Simulation summary

| Crystal | Symmetry | Case | Functional | Remark | Result |
|---|---|---|---|---|---|
| orthorhombic Cr1 O4 Zn1 | Cmcm | (021) slab, without spin polarization | r²SCAN+rVV10 | - | surface energy per unit area 0.74 J/m² |
| orthorhombic Ca2 In3 Zn2 | Cmcm | - | r2SCAN meta-GGA | - | absorption cross section per particle volume (C_abs/V) for a small sphere immersed in water, 400 to 700 nm 14 μm²/μm³; absorption cross section per particle volume (C_abs/V) for a small sphere immersed in water, 700 to 1350 nm 6.1 μm²/μm³ |
| tetragonal B2 Hf1 Mg2 Rh5 | P4/mbm | - | r2SCAN meta-GGA | - | mean imaginary part of the interband dielectric function from 800 to 2500 nm 34 |
| monoclinic Au6 Sn1 Y1 | C2/m | - | r2SCAN meta-GGA | - | C46 -1.1 GPa |
| cubic In2 O7 V2 | Fd-3m | - | r²SCAN+U | - | linear pressure coefficient of Eg -1.8 meV/GPa; computed volume deformation potential of the band gap aV 0.40 eV; computed direct-gap volume deformation potential aV -0.08 eV; logarithmic volume derivative of the magnetic moment 0.50; bulk modulus 217 GPa |
| KAlSnSb2 | P3m1 | temperature: 300, bands: hse06, carriers: electrons, doping: 19 | strained cells' stresses (r²SCAN+rVV10) | - | longitudinal modulus used as AMSET input 59 GPa |
| orthorhombic La2 Se9 U2 | Pmma | - | r²SCAN+rVV10 | - | unscreened free-carrier plasma energy ħω_p 3.39 eV; minimum unscreened ħω_p over polarizations 0.17 eV; lowest bulk plasmon energy 16.91 eV; αs (opaque sample) 61 %; luminous transmittance T_lum for a 10 nm thin film 57 %; spectral extent of optical hyperbolicity 0.37 eV |
| monoclinic Cr2 O9 W2 | P2_1/c | - | r2SCAN meta-GGA | - | net spin moment 0.00 μB per atom |
| orthorhombic Au1 Ca4 Zn3 | Pmm2 | - | r2SCAN meta-GGA | - | bulk elastic modulus 39 GPa |
| monoclinic I1 Sb1 Te1 | C2/m | - | HSE06+SOC | - | thermopower S (undoped, best-conducting direction, 600 K) -718 μV/K; thermopower S (undoped, best-conducting direction, 900 K) -470 μV/K; undoped Seebeck coefficient along the second-best conducting direction at 600 K -491 μV/K; undoped Seebeck coefficient along the second-best conducting direction at 900 K -353 μV/K; undoped Seebeck coefficient along the third-best conducting direction at 600 K 138 μV/K; undoped Seebeck coefficient along the third-best conducting direction at 900 K 96 μV/K |
| orthorhombic O2 Rb3 S2 V1 | Fmm2 | - | r²SCAN+rVV10 | - | me* 2.10 m_e |
| NdB6 | Pm-3m | - | HSE06+D3 | 4f levels left out | computed E_gap 0.00 eV |